{"compound": "dibarium nitride (Ba₂N)", "space_group": "P3̄m1", "method": "r2SCAN", "cell volume V [Å³]": 106.5, "number of atoms in the cell": 3}
{"compound": "GaAuO₂", "space_group": "P4mm", "method": "LDA", "unit cell volume (4 atoms) [Å³]": 48.92}
{"compound": "CBrN", "space_group": "R3m", "method": "r2SCAN+D3(BJ)", "conventional cell volume (hexagonal axes, 9 atoms) [Å³]": 195.5}
{"compound": "Cu2Co3O5", "space_group": "C2/m", "method": "r2SCAN+U", "volume of the conventional unit cell (Z = 2) [Å³]": 196.2, "volume per atom [Å³]": 9.810}
{"compound": "Ba6O", "space_group": "R-3", "method": "r2SCAN+rVV10", "cell volume (hexagonal axes) [Å³]": 1038, "number of formula units Z": 3}
{"compound": "Fe₄LaSb₁₂", "space_group": "Im3̄", "method": "LDA", "cell volume [Å³]": 724.2, "number of atoms in the cell": 34}
{"compound": "Co₆Mn₃CrNb₂", "space_group": "C2/m", "method": "PBEsol", "unit cell volume (24 atoms) [Å³]": 292.8}
{"compound": "TaNbN", "space_group": "P4/nmm", "method": "MACE-MPA-0 (machine-learned potential)", "cell volume (6 atoms) [Å³]": 78.96, "volume per atom [Å³]": 13.16}
{"compound": "Al₂InGaN₄", "space_group": "P2/m", "method": "LDA", "volume of the unit cell [Å³]": 76.43, "number of atoms in the cell": 8}
{"compound": "NiIrBaAs₂", "space_group": "I4̄m2", "method": "HSEsol+SOC", "unit cell volume [Å³]": 200.1, "number of formula units Z": 2, "volume per atom [Å³]": 20.01}
{"compound": "PtCuWV", "space_group": "Pmmm", "method": "revTPSS", "cell volume [Å³]": 54.36, "number of atoms in the cell": 4, "volume per atom [Å³]": 13.59}
{"compound": "CoUGe", "space_group": "Pnma", "method": "r2SCAN", "cell volume V [Å³]": 211.7, "number of atoms in the cell": 12, "volume per atom [Å³]": 17.64}
{"compound": "Al₅WTi₆", "space_group": "Cmmm", "method": "r2SCAN", "unit cell volume [Å³]": 385.7, "number of formula units Z": 2}
{"compound": "ZnMnTe2", "space_group": "Cm", "method": "PBEsol", "unit cell volume [Å³]": 227.3, "number of atoms in the cell": 8}
{"compound": "Ga₇Mg₁₆Ag₈TlS₃₂", "space_group": "P4̄2m", "method": "r2SCANh", "unit cell volume [Å³]": 1427, "number of atoms in the cell": 64}
{"compound": "zirconium silicate (ZrSiO₄)", "space_group": "Cmmm", "method": "PBEsol", "unit cell volume [Å³]": 123.5, "number of atoms in the cell": 12, "volume per atom [Å³]": 10.30}
{"compound": "AgBi5S8", "space_group": "C2/m", "method": "r2SCAN", "unit cell volume [Å³]": 716.8, "number of formula units Z": 2}
{"compound": "Re₂Sn₂S₃Te₅", "space_group": "P3m1", "method": "r2SCAN+rVV10", "unit-cell volume [Å³]": 299.9, "number of atoms in the cell": 12}
{"compound": "CuAu-ordered AlGaN₂", "method": "PBEsol+D3(BJ)", "unit cell volume [Å³]": 43.29, "number of formula units Z": 1}
{"compound": "ordered Sn₀.₇₅Ge₀.₂₅C", "space_group": "Amm2", "method": "SOGGA11", "cell volume (16 atoms) [Å³]": 249.4, "volume per atom [Å³]": 15.59}
{"compound": "In3AlAs3P", "space_group": "P4/mmm", "method": "r2SCAN", "unit cell volume [Å³]": 170.8, "number of formula units Z": 1, "volume per atom [Å³]": 21.35}
{"compound": "ThBi₂O₄Cl₂", "space_group": "I4/mmm", "method": "HSE06", "volume of the unit cell (Z = 2) [Å³]": 322.0}
{"compound": "LiLuPdGe", "space_group": "F-43m", "method": "r2SCAN", "cell volume V [Å³]": 262.8, "number of formula units Z": 4}
{"compound": "Ta₁₅Ba₂O₃₂", "space_group": "R3̄", "method": "r2SCAN", "unit cell volume (hexagonal axes, Z = 3) [Å³]": 1876}
{"compound": "Cu2ZnSiS4", "space_group": "Pc", "method": "r2SCAN", "volume of the conventional unit cell [Å³]": 287.0, "number of atoms in the cell": 16}
{"compound": "SnRh₃Mn₂", "space_group": "Cmmm", "method": "r2SCAN", "conventional cell volume (24 atoms) [Å³]": 357.6}
{"compound": "Ga₃Ta", "space_group": "I4/mmm", "method": "PET-OMAD-S (machine-learned potential)", "unit cell volume [Å³]": 123.2, "number of formula units Z": 2, "volume per atom [Å³]": 15.40}
{"compound": "Cd₂EuP₂", "space_group": "P3̄m1", "method": "B3LYP", "cell volume V [Å³]": 123.8, "number of formula units Z": 1}
{"compound": "Sr2HfZrP4", "space_group": "P-1", "method": "PBEsol", "cell volume [Å³]": 348.8, "number of formula units Z": 2, "volume per atom [Å³]": 21.80}
{"compound": "FeNbTe2", "space_group": "Pmna", "method": "r2SCAN+rVV10", "volume of the conventional unit cell (16 atoms) [Å³]": 377.3, "volume per atom [Å³]": 23.58}
{"compound": "BaSbO₂Cl", "space_group": "Cmcm", "method": "GAM", "unit-cell volume (Z = 4) [Å³]": 446.3}
{"compound": "HgCrF6", "space_group": "R-3", "method": "PBE", "cell volume V (hexagonal axes, Z = 3) [Å³]": 360.2}